the magnesium tantalum nitride MgTaN$_{2}$ (R-3m, no. 166) was studied in r2SCAN meta-GGA, where its ρλ product equals 11.1 10⁻¹⁶ Ω m², its ρ × λ (best axis) equals 8.2 10⁻¹⁶ Ω m², its resistivity–mean free path product along the least favorable axis equals 41.6 10⁻¹⁶ Ω m² and its degree of current spin polarization (negative when minority-spin dominated) equals 0.00 %.